DFT results

r2SCAN meta-GGA gives HfMn₆Co₆ (space group Immm) an energy above hull of 168 meV/atom, a cohesive energy of 4.24 eV/atom, a states at Fermi level of 0.63 per eV per atom, an unenhanced Sommerfeld coefficient of 19.4 mJ/(mol K²), a density of 8.35 g/cm³ and a formation energy with spin-orbit coupling of -0.079 eV/atom.
r2SCAN+rVV10 predicts that Rb₂AgEuCl₆ (space group Fm3̄m) has an energy above hull of 33 meV/atom, a cohesive energy of 3.53 eV/atom, a states at Fermi level of 0.36 per eV per atom, an unenhanced Sommerfeld coefficient of 8.5 mJ/(mol K²) and a density of 3.57 g/cm³.
r2SCAN meta-GGA gives Sr₈Mn₃N₈ (space group C2/m) an energy above hull of 17 meV/atom, a cohesive energy of 4.13 eV/atom, a states at Fermi level of 0.24 per eV per atom, an unenhanced Sommerfeld coefficient of 10.6 mJ/(mol K²) and a density of 4.46 g/cm³.
r2SCAN meta-GGA gives IrPd₂Pt₃ (space group C2/m) an energy above hull of 51 meV/atom, a cohesive energy of 5.37 eV/atom, a states at Fermi level of 1.57 per eV per atom, an unenhanced Sommerfeld coefficient of 22.14 mJ/(mol K²), a density of 18.36 g/cm³ and a formation energy with spin-orbit coupling of 0.012 eV/atom.
r2SCAN meta-GGA gives Ti₃GeC (space group Cmcm) an energy above hull of 0.0 meV/atom, a cohesive energy of 5.97 eV/atom, a states at Fermi level of 0.61 per eV per atom, an unenhanced Sommerfeld coefficient of 7.15 mJ/(mol K²) and a density of 5.47 g/cm³.
r2SCAN meta-GGA predicts that CrRh (space group Cmmm) has an energy above hull of 0.0 meV/atom, a cohesive energy of 4.61 eV/atom, a states at Fermi level of 0.80 per eV per atom, an unenhanced Sommerfeld coefficient of 3.78 mJ/(mol K²) and a density of 9.53 g/cm³.
r2SCAN+rVV10 gives NaAgCl₅ (space group C2/c) an energy above hull of 83 meV/atom, a cohesive energy of 2.39 eV/atom, a states at Fermi level of 0.10 per eV per atom, an unenhanced Sommerfeld coefficient of 1.61 mJ/(mol K²) and a density of 2.52 g/cm³.
r2SCAN meta-GGA gives BaAg₄In₂ (space group I4/mcm) an energy above hull of 31 meV/atom, a cohesive energy of 2.87 eV/atom, a states at Fermi level of 0.46 per eV per atom, an unenhanced Sommerfeld coefficient of 7.63 mJ/(mol K²) and a density of 8.00 g/cm³.
r2SCAN+rVV10 predicts that GdScSb (space group P4/nmm) has an energy above hull of 0.0 meV/atom, a cohesive energy of 4.78 eV/atom, a states at Fermi level of 0.52 per eV per atom, an unenhanced Sommerfeld coefficient of 3.63 mJ/(mol K²), a density of 6.92 g/cm³ and a formation energy with spin-orbit coupling of -1.011 eV/atom.
r2SCAN meta-GGA predicts that LaAu2Ge3 (space group I4/mmm) has an energy above hull of 81 meV/atom, a cohesive energy of 4.19 eV/atom, a states at Fermi level of 0.31 per eV per atom, an unenhanced Sommerfeld coefficient of 4.44 mJ/(mol K²), a density of 9.82 g/cm³ and a formation energy with spin-orbit coupling of -0.473 eV/atom.
r2SCAN meta-GGA gives CaYAl₆ (space group Pmm2) an energy above hull of 62 meV/atom, a cohesive energy of 3.78 eV/atom, a states at Fermi level of 0.40 per eV per atom, an unenhanced Sommerfeld coefficient of 7.52 mJ/(mol K²) and a density of 2.98 g/cm³.
r2SCAN meta-GGA predicts that PdSi₂P₃ (space group Imm2) has an energy above hull of 20 meV/atom, a cohesive energy of 4.24 eV/atom, a states at Fermi level of 0.12 per eV per atom, an unenhanced Sommerfeld coefficient of 1.68 mJ/(mol K²) and a density of 3.86 g/cm³.
r2SCAN meta-GGA gives Sr₂Cu₂Al₃ (space group C2/m) an energy above hull of 40 meV/atom, a cohesive energy of 3.42 eV/atom, a states at Fermi level of 0.38 per eV per atom, an unenhanced Sommerfeld coefficient of 6.23 mJ/(mol K²) and a density of 4.19 g/cm³.
r2SCAN meta-GGA gives Sr₆CuAg₃ (space group P2₁/m) an energy above hull of 73 meV/atom, a cohesive energy of 2.45 eV/atom, a states at Fermi level of 0.77 per eV per atom, an unenhanced Sommerfeld coefficient of 18.1 mJ/(mol K²) and a density of 4.15 g/cm³.
r2SCAN meta-GGA predicts that Y11Mg9Pt4 (space group Cmmm) has an energy above hull of 0.0 meV/atom, a cohesive energy of 4.04 eV/atom, a states at Fermi level of 0.86 per eV per atom, an unenhanced Sommerfeld coefficient of 48.7 mJ/(mol K²), a density of 5.40 g/cm³ and a formation energy with spin-orbit coupling of -0.561 eV/atom.
r2SCAN meta-GGA predicts that Fe₆AlSi (space group Cmmm) has an energy above hull of 11 meV/atom, a cohesive energy of 4.72 eV/atom, a states at Fermi level of 0.40 per eV per atom, an unenhanced Sommerfeld coefficient of 7.60 mJ/(mol K²) and a density of 6.85 g/cm³.